Simulation summary

We ran r²SCAN on Ga2 Gd1 Ni1 (Cmmm) and found that its maximum local magnetic moment is 7.13 Bohr magnetons, its magnetization is 0.00 T, its Fermi-level spin polarization magnitude is 0.00 % and its min(E$_{non}$-FM) − E$_{FM}$ is -17 meV per magnetic atom.

When Sr2Pd4GeSb3 (P-4m2) is calculated with r²SCAN, the antimony 5s occupation number per atom is 1.6, the occupied Sb 5s band centre relative to E$_{F}$ is -9.77 eV, the antimony 5p occupation number per atom is 3.7 and the occupied Sb 5p band centre relative to E$_{F}$ is -3.23 eV.

When Al5 Ga1 (P$\bar{3}$m1) is calculated with GGA-PBEsol, the electronic DOS in a window of about ±0.2 eV centered on the Fermi energy is 0.396 states/eV per atom.

We ran r²SCAN on Au1 Cu1 In1 Rh1 (Pmmm) (remark: metallic, and in good metals electrons carry most of the heat) and found that its bulk modulus divided by modulus of rigidity is 2.57, its longitudinal speed of sound is 4.39 km s⁻¹, its speed of sound (transverse waves) is 2.22 km s⁻¹, its average elastic wave velocity v$_{m}$ is 2.49 km s⁻¹, its Debye temperature is 297 K and its κ$_{L}$,min is 0.79 W/mK.

When B2 O6 Sr1 Ti1 (R$\bar{3}$) is calculated with r²SCAN, the shear modulus is 54.2 GPa, the Young's modulus of elasticity is 141 GPa, the Poisson ratio is 0.30, the density ρ is 3.73 g/cm^3, the incompressibility K is 108 GPa and the universal elastic anisotropy index is 2.8.

When Al3 B6 Co20 (Fm$\bar{3}$m) is calculated with r²SCAN, the ZPE-induced relative change in equilibrium volume is 0.83 % of volume, the 300 K volume is 9.84 Å3/atom, the mass density at 300 K is 7.71 g/cm^3, the static bulk modulus is 224 GPa, the modulus of hydrostatic compression at a temperature of 0 K is 218 GPa and the modulus of hydrostatic compression at a temperature of 300 K is 212 GPa.

When MnNi7 (Fm-3m) is calculated with PBEsol+DMFT, the largest lasting magnetic moment of any d shell in the paramagnetic regime is 3.582 Bohr magnetons and the largest instantaneous d-shell magnetic moment is 3.731 Bohr magnetons.

We ran r²SCAN on Ag1 Cu3 Ru2 (Amm2) and found that its unit-cell parameter a is 4.455 Å, its lattice constant b is 2.515 Å, its cell length c is 14.34 Å, its density ρ is 10.35 g/cm^3, its average nearest-neighbor distance ⟨d$_{NN}$⟩ is 2.515 Å and its shortest Ru–X distance (X in the first shell) is 2.515 Å.

When Mo6 O12 Pb1 (R$\bar{3}$) is calculated with r²SCAN, the total magnetic moment per atom is 0.0 μB/atom.

We ran r²SCAN on Cd2 O6 Sb1 Tm1 (R3) and found that its mean atoms-in-molecules (AIM) basin volume for Tm is 12.0 Å3, its mean atoms-in-molecules (AIM) basin volume for Cd is 14.9 Å3, its mean atoms-in-molecules (AIM) basin volume for Sb is 8.9 Å3 and its mean atoms-in-molecules (AIM) basin volume for O is 13.0 Å3.

When the tetragonal SnO(001)/cubic KBr(100) heterojunction is calculated with r2SCAN+rVV10 with HSE06 band edges, the VBM of SnO relative to KBr is 2.38 eV and the CBM of SnO relative to KBr is -2.89 eV.

We ran r²SCAN on 2H-copper indium oxide (P6$_{3}$/mmc) and found that its mean atoms-in-molecules (AIM) basin volume for Cu is 17.3 Å3, its mean atoms-in-molecules (AIM) basin volume for In is 11.8 Å3 and its mean atoms-in-molecules (AIM) basin volume for O is 12.8 Å3.

We ran DD-r2SCANH with spin-orbit coupling on Al1 B2 Bi1 O6 (R$\bar{3}$) and found that its calculated band gap is 5.5 eV.

When C$_{6}$H$_{4}$Cl$_{2}$N$_{2}$Ni (Pnma) is calculated with r2SCAN+rVV10 (remark: has imaginary modes; without LO-TO splitting), the highest-frequency Γ mode without LO–TO splitting is 3219 cm-1.

When the P$_\text{N}$ defect in zinc cyanamide (ZnCN$_{2}$) (I$\bar{4}$2d) is calculated with r2SCAN with HSE06 band edges (remark: further charges may be stable), the no. of unpaired electrons for defect charge +1 is 1 and the no. of unpaired electrons for defect charge 0 is 0.00.

When Ni1 Rh5 Sc6 (Immm) is calculated with r²SCAN, the density of states at the Fermi level is 0.50 per eV per atom.

We ran DD-r2SCANH with spin-orbit coupling on Ba1 Ca1 I1 N1 (R3m) and found that its E$_{g}$^dir − E$_{g}$ (DD-r2SCANH) is 0.17 eV.

We ran r2SCAN+rVV10 on At1 La1 S1 (R$\bar{3}$m) and found that its monolayer electron affinity is 3.65 eV, its overall nucleus-to-nucleus thickness of the 2D sheet is 7.90 Å, its layer strain upon isolation from the bulk is 0.0 %, its bulk layer spacing d is 11.24 Å and its minimum interlayer atom–atom distance is 4.31 Å.

When Mn4 Pd1 Ti5 (P4/mmm) is calculated with r²SCAN, the B$_{0}$ is 125 GPa.

When barium aluminum tantalate (Ba$_{2}$AlTaO$_{6}$) (Fm$\bar{3}$m) (at 10 GPa) is calculated with HSE, the calculated minimum direct band gap is 4.858 eV.

When Ag2 Li1 Na1 Se2 (P$\bar{3}$m1) is calculated with PET-OMAD-S (machine-learned potential), the formation enthalpy is -0.6 eV per atom.

We ran r2SCAN+rVV10 on RbK2Br3 (Immm) and found that its m*$_{DOS}$ (electrons) is 0.38 m0, its conduction band effective density of states N$_{c}$ at 300 K is 5.9e+18 cm⁻³, its E$_{CB2}$ − E$_{CB1}$ is 1.93 eV, its hole eff. mass is 3.1 m0, its m$_{dh}$* is 5.2 m0 and its effective DOS N$_{v}$ (T = 300 K) is 3e+20 cm⁻³.

When a random solid solution of Sr$_{x}$Ba$_{1-x}$Gd$_{2}$O$_{4}$ (x = 0.5) (Pnma) is calculated with HSE, the calculated band gap is 4.9 eV.

We ran r²SCAN on Al1 Pt3 (Pm$\bar{3}$m) and found that its unit-cell parameter a is 3.889 Å, its density ρ is 17.28 g/cm^3 and its average nearest-neighbor distance ⟨d$_{NN}$⟩ is 2.750 Å. When it is measured, a = 3.876 Å (Cu3Au type). When Al1 Pt3 (phase not stated) is measured, the density is 17.453 g/cm³ (X-ray).